First-principles data

Li5PbSn in R3m, #160 by r2SCAN => E_f -0.41 eV per atom
RuPtAgTa in F-43m, #216 by PBEsol => E_f -0.15 eV per atom
GdCuSb2 in P4/nmm, #129 by r2SCAN => E_f -0.70 eV per atom
K2ScReO6 in P4mm by r2SCAN => E_f -2.40 eV per atom